With r²SCAN, we obtain for Sr6ScGaB6O18 in #148 a Sc 3d PDOS per atom integrated over occupied states of 1.1, an occupied Sc 3d band centre relative to the VBM of -2.96 eV, a Ga 4s PDOS per atom integrated over occupied states of 0.5, an occupied Ga 4s band centre relative to the VBM of -6.92 eV, a Ga 4p PDOS per atom integrated over occupied states of 0.8 and an occupied Ga 4p band centre relative to the VBM of -4.79 eV.